PtAl4 [R-3m] was studied in DFT (LDA), where its conventional cell volume (hexagonal axes, 15 atoms) equals 231.8 Å³.